Task: estimate the vdW-DF2 result for hcp Fe in P6₃/mmc.
Answer: unit cell volume 21.65 Å³ and number of atoms in the cell 2

Task: estimate the r2SCAN+rVV10 result for monoclinic C₂H₃KN₄O₄ in P2₁/c.
Answer: unit cell volume 593.6 Å³, number of formula units Z 4 and volume per atom 10.60 Å³

Q: What does r2SCAN+rVV10 give for monoclinic barium arsenide (Ba₂As₃) in P2₁/c?
A: The unit cell volume (Z = 8) is 1232 Å³.

Task: estimate the DFT (PBEsol) result for hexagonal intermetallic Cr₃Fe in P6₃/mmc.
Answer: unit cell volume 87.99 Å³ and number of formula units Z 2

Q: What does r2SCAN+D3(BJ) give for monoclinic Bi₄SeSTe₄ in Pm?
A: The unit cell volume (10 atoms) is 325.4 Å³.

Q: What does r2SCAN meta-GGA give for tetragonal tantalum nickel germanide (TaNi₉Ge₂) in P4/mmm?
A: The unit cell volume is 136.3 Å³ and the number of formula units Z is 1.

Task: estimate the rVV10 result for triclinic C₃₄H₂₆ in P1̄.
Answer: unit cell volume (Z = 1) 564.3 Å³ and volume per atom 9.404 Å³

Q: What does r2SCAN meta-GGA give for CsAgF₃ perovskite in I4/mcm?
A: The unit cell volume is 349.7 Å³ and the number of formula units Z is 4.

Task: estimate the r2SCAN+rVV10 result for Li2PtS3 in P-31m.
Answer: unit cell volume (Z = 2) 193.0 Å³

Q: What does r2SCAN+rVV10 give for rhombohedral Y₈Ge₃AsTe₄ in R3̄m?
A: The unit cell volume (hexagonal axes) is 1307 Å³ and the number of atoms in the cell is 48.

Q: What does EAM (force field) give for TaMo5 in P2/m?
A: The unit cell volume is 95.63 Å³, the number of atoms in the cell is 6 and the volume per atom is 15.94 Å³.

Task: estimate the BEEF-vdW result for hexagonal Sn₂TeSe in P6̄m2.
Answer: unit cell volume 127.7 Å³ and number of formula units Z 1

Task: estimate the r2SCAN+U+rVV10 result for monoclinic PrCu₃ScTc₃O₁₂ in P2/c.
Answer: unit cell volume 431.2 Å³, number of formula units Z 2 and volume per atom 10.78 Å³

Task: estimate the r2SCAN meta-GGA result for NaH3As2O7 in C2/m.
Answer: unit cell volume (Z = 4) 577.2 Å³

Task: estimate the r2SCAN+rVV10 result for orthorhombic intermetallic ScGa₂ in Imma.
Answer: unit cell volume 209.9 Å³ and number of formula units Z 4

Q: What does DFT (PBEsol) give for Li2PtIn in F-43m?
A: The unit cell volume (16 atoms) is 248.8 Å³ and the volume per atom is 15.55 Å³.

Task: estimate the HSE06 hybrid DFT result for Sc6Pd3LiAg2 in Immm.
Answer: unit cell volume (Z = 2) 452.6 Å³

Task: estimate the r2SCAN meta-GGA result for triclinic RbSrSi₂NH₆F₂₂ in P1.
Answer: unit cell volume (Z = 1) 454.1 Å³

Task: estimate the DFT-LDA result for orthorhombic magnesium zinc oxide (MgZnO₂) in Pmn2₁.
Answer: unit cell volume 90.75 Å³ and number of atoms in the cell 8

Q: What does rev-vdW-DF2 give for Ag3Cl5F in Imm2?
A: The unit cell volume is 422.8 Å³, the number of atoms in the cell is 18 and the volume per atom is 23.49 Å³.

Q: What does vdW-DF-cx give for mullite-type PbAlO(BO₃)?
A: The unit cell volume (28 atoms) is 321.4 Å³.

Task: estimate the DFT-LDA result for Cu2CdGeTe4 in I-42m.
Answer: unit cell volume 433.6 Å³ and number of formula units Z 2

Q: What does r2SCAN+rVV10 give for orthorhombic intermetallic LiCa₂Cu₂ in Cmmm?
A: The unit cell volume is 235.5 Å³ and the number of atoms in the cell is 10.

Task: estimate the HSE06+D3 result for beta-O in R-3m (remark: doubtful: two programs disagree under rVV10).
Answer: unit cell volume (hexagonal axes, 6 atoms) 114.3 Å³ and volume per atom 19.06 Å³

Q: What does PET-OMat-S (machine-learned potential) give for monoclinic MgCd₂Zn₂CoO₆ in Cm?
A: The unit cell volume (Z = 2) is 330.3 Å³.

Q: What does r2SCAN meta-GGA give for La5YAu4Li2 in I4mm?
A: The unit cell volume (Z = 2) is 656.5 Å³.

Q: What does r2SCAN+rVV10 give for hexagonal titanium aluminum nitride (Ti₂AlN) in P6₃/mmc?
A: The unit cell volume is 103.9 Å³ and the number of atoms in the cell is 8.

Task: estimate the PET-MAD-S 1.6 (machine-learned potential) result for tetragonal calcium zirconium vanadium oxide (CaZrV₂O₈) in I4̄m2.
Answer: unit cell volume (Z = 2) 301.9 Å³

Q: What does r2SCAN meta-GGA give for Sr2HfSnO6 in Fm-3m?
A: The unit cell volume (40 atoms) is 546.4 Å³.

Q: What does DFT (PBEsol) give for Ni2NBr in P-4m2?
A: The unit cell volume (4 atoms) is 58.15 Å³.

Task: estimate the r2SCAN meta-GGA result for BaAs in P-6m2.
Answer: unit cell volume (4 atoms) 146.3 Å³

Task: estimate the WC result for cubic cadmium mercury sulfide (Cd₃HgS₄) in Pm3̄m.
Answer: unit cell volume 158.9 Å³ and number of formula units Z 1